Calculated properties

Task: estimate the r2SCAN result for Ca<sub>6</sub>Cr<sub>2</sub>N<sub>6</sub>H [R-3, #148].
Answer: elastic constant (C15) -1.5 GPa

Task: estimate the r²SCAN+rVV10 result for Fm-3m Cu(100) on P4/nmm CaHBr(001).
Answer: shortest distance across 2.89 Å and interface dipole 0.872 eV

Q: What does MACE-MPA-0 (machine-learned potential) give for a neutral P-on-Co antisite in MnCoP6 [C2/m] (32-atom cell, from the pure elements)?
A: The defect formation energy is 1.96 eV.

Task: estimate the r²SCAN+rVV10 result for Cs2TlBaBr6 [P21/c].
Answer: energy above hull 97 meV/atom, cohesive energy 3.24 eV/atom, density 4.46 g/cm³ and formation energy with spin-orbit coupling -1.721 eV/atom

Q: What does r²SCAN shifted to the HSE06 gap give for La<sub>2</sub>Zn<sub>2</sub>O<sub>5</sub> [Pnma, #62]?
A: The refractive index at 589 nm (along a) is 2.04, the refractive index at 589 nm (along b) is 2.08 and the refractive index at 589 nm (along c) is 2.05.

Task: estimate the r2SCAN result for Pb<sub>2</sub>OsO<sub>6</sub> [P2<sub>1</sub>/c, #14].
Answer: calculated band gap with spin-orbit coupling 0.00 eV

Q: What does r²SCAN+rVV10 give for Ba<sub>4</sub>Te<sub>3</sub>S [Pmmm, #47]?
A: The energy above hull is 41 meV/atom, the cohesive energy is 4.59 eV/atom, the density is 4.93 g/cm³ and the formation energy with spin-orbit coupling is -2.152 eV/atom.

Task: estimate the PBEsol result for Tl<sub>2</sub>PdCl<sub>3</sub>Br [Amm2, #38] (under uniaxial strain of +0.8% in the [001] direction).
Answer: static permittivity 13.1